crystal	space group	observed	method	result
As3Ca2InNi4	P-4m2, No. 115	-	r²SCAN	modulus of rigidity 41.4 GPa; E-modulus 110 GPa; negative ratio of transverse to axial strain 0.32; calculated density 6.47 g/cc; modulus of hydrostatic compression 104 GPa; A^U 0.17
B2Pt3	R-3c, No. 167	-	r²SCAN	modulus of rigidity 83 GPa; E-modulus 225 GPa
KTb2CuSe4	Cmcm	-	r²SCAN	modulus of rigidity 28 GPa; E-modulus 71 GPa
TlInTeO6	P321	-	r²SCAN	modulus of rigidity 55 GPa; E-modulus 148 GPa
Br6CrRb3	R-3c, No. 167	-	r2SCAN+U+rVV10	modulus of rigidity 6.8 GPa; E-modulus 17.3 GPa; negative ratio of transverse to axial strain 0.27; calculated density 3.74 g/cc; modulus of hydrostatic compression 9.9 GPa; A^U 2.1
CdGe2Yb2	P4/mbm, No. 127	-	r²SCAN	modulus of rigidity 39.4 GPa; E-modulus 97.7 GPa; negative ratio of transverse to axial strain 0.24; calculated density 8.92 g/cc; modulus of hydrostatic compression 62.3 GPa; A^U 0.87
Sr3IrC4	C2/m	-	r²SCAN	modulus of rigidity 24.7 GPa; E-modulus 65.1 GPa; negative ratio of transverse to axial strain 0.32; calculated density 5.53 g/cc; modulus of hydrostatic compression 58.4 GPa; A^U 4.2
Ge4Mn2O12Zr	P4/nbm, No. 125	-	r2SCAN+U	modulus of rigidity 64.4 GPa; E-modulus 168 GPa; negative ratio of transverse to axial strain 0.30; calculated density 4.97 g/cc; modulus of hydrostatic compression 142 GPa; A^U 0.05
AlCo2Ho6	Immm, No. 71	-	r²SCAN	modulus of rigidity 31.7 GPa; E-modulus 80.1 GPa; negative ratio of transverse to axial strain 0.26; calculated density 8.81 g/cc; modulus of hydrostatic compression 56.3 GPa; A^U 0.04
Cl6CuMnTl2	I4/m, No. 87	-	r2SCAN+U	modulus of rigidity 13.1 GPa; E-modulus 34.4 GPa; negative ratio of transverse to axial strain 0.31; calculated density 5.04 g/cc; modulus of hydrostatic compression 29.6 GPa; A^U 0.85
cerium (Ce)	Cmcm, No. 63	Ce (Fm-3m): shear modulus 12 GPa (polycrystal, 298 K); Ce (fcc, Fm-3m): Young's modulus 30 GPa, density 6.78 g/cm³ (293 K); Ce (γ, Fm-3m): Poisson's ratio 0.25; Ce (γ, fcc, Fm-3m): bulk modulus 21.5 GPa (300 K)	r²SCAN	modulus of rigidity 36.6 GPa; E-modulus 86.6 GPa; negative ratio of transverse to axial strain 0.18; calculated density 9.17 g/cc; modulus of hydrostatic compression 43.9 GPa; A^U 0.39
B3CdKO6	C2/c, No. 15	-	r²SCAN	modulus of rigidity 12.2 GPa; E-modulus 33.5 GPa; negative ratio of transverse to axial strain 0.38; calculated density 3.26 g/cc; modulus of hydrostatic compression 40.3 GPa; A^U 5.3